Calculated properties

Compound & Symmetry & Functional & Remark & Magnetic moment [μB/formula unit] \\
\hline
tetragonal SmAgAuGa$_2$ & P4/nmm, tetragonal & HSE06 & another spin order may be lower & 6.13 \\
orthorhombic KZnGaCl$_4$ & Pnma, orthorhombic & r2SCAN & - & 0.00 \\
monoclinic RbIrF$_8$ & C2, monoclinic & r2SCAN & - & 0.00 \\
orthorhombic Ni$_2$PbSnO$_7$ & Ima2, orthorhombic & r2SCAN & another spin order may be lower & 1.99 \\
hexagonal VCrS$_4$ & P$\bar{6}$m2, hexagonal & r²SCAN+rVV10 & - & 2.96 \\
U3Pt3Sn4 & I-43d & PBE & - & 1.91 \\
orthorhombic Ru$_2$SiAs & Pmn2$_1$, orthorhombic & r2SCAN & - & 0.00 \\
rhombohedral Th$_5$Si$_4$Te$_3$ & R3m, rhombohedral & r2SCAN & - & 0.00 \\
tetragonal BeSnBi$_2$ & I$\bar{4}$2d, tetragonal & r²SCAN+rVV10 & - & 0.00 \\
tetragonal CuGa$_5$S$_4$ & I$\bar{4}$, tetragonal & r2SCAN & - & 0.00 \\
tetragonal NaCoBiO$_4$ & P4$_3$22, tetragonal & r2SCAN & another spin order may be lower & 1.51 \\
monoclinic Pb$_2$BeF$_6$ & C2, monoclinic & PBE & - & 0.00 \\